Simulation summary

Cr7TiO12 [P1] / r2SCAN+U / unit cell volume (Z = 1): 197.0 Å³
Mg₂Sc₂Se₅ [C2/m] / r2SCAN+rVV10 / unit cell volume: 1211 Å³ / number of formula units Z: 6
Bi₂NiO₈Sb [Cmmm] / r2SCAN+U / unit cell volume: 306.5 Å³ / number of atoms in the cell: 24 / volume per atom: 12.77 Å³
Al₃LaPt [I4mm] / r²SCAN / unit cell volume (10 atoms): 204.0 Å³ / volume per atom: 20.40 Å³
Ti2SiPTe2 [P-4m2] / optB88-vdW / unit cell volume: 124.0 Å³ / number of atoms in the cell: 6
Ag₇Ga₇S₁₂TcTe₄Zn [P1] / r²SCAN / unit cell volume: 753.6 Å³ / number of atoms in the cell: 32 / volume per atom: 23.55 Å³
CaLa₂Zn [Immm] / r2SCAN+SOC / unit cell volume (Z = 2): 252.4 Å³
NiAgCu2 [R3m] / r²SCAN / unit cell volume (hexagonal axes): 152.9 Å³ / number of atoms in the cell: 12
MoRh2Cu [Pmc21] / r²SCAN / unit cell volume (80 atoms): 1092 Å³ / volume per atom: 13.65 Å³
V2MoFe [Fm-3m] / vdW-DF / unit cell volume: 216.0 Å³ / number of formula units Z: 4 / volume per atom: 13.50 Å³
AgAlHg₂S₄ [I4̄2m] / r²SCAN / unit cell volume (Z = 2): 376.9 Å³
Ti3MoRu4 [Pmmm] / GGA-PBEsol / unit cell volume (Z = 1): 113.8 Å³ / volume per atom: 14.23 Å³
AlNb [I4₁/amd] / GGA-PBEsol / unit cell volume (8 atoms): 131.8 Å³
Ba₈CdO₁₆Sn₇ [Cm] / r2SCANh / unit cell volume: 1291 Å³ / number of formula units Z: 2 / volume per atom: 20.17 Å³
Ba8EuB6N12 [Pm-3m] / r²SCAN / unit cell volume (27 atoms): 503.5 Å³
Cd₅CuO₆ [P31m] / GGA-PBEsol / unit cell volume (12 atoms): 182.4 Å³